Simulation summary

crystal, symmetry, case, functional, result
Sr₂Pt₄CuP₃, "P4̄m2, no. 115", -, r²SCAN, 450 nm reflectance 45 %; 550 nm reflectance 46 %; 633 nm reflectance 47 %; 650 nm reflectance 47 %
praseodymium oxyselenide (Pr₂O₂Se), "P3̄m1, no. 164", "(0001) slab, terminated by O over Pr", r²SCAN, change in distance of the outermost O atoms from the slab midplane on relaxation -0.04 Å
YPd2Si2, I4/mmm, "(001) surface, ending in half a plane of Si over Y", r²SCAN, work function φ 4.25 eV
theta-alumina, "C2/m, no. 12", substitutional Si on the Al site (Si_Al), r²SCAN, metastable ε(0/+) − Ev 5.34 eV; metastable ε(-/0) − Ev 5.40 eV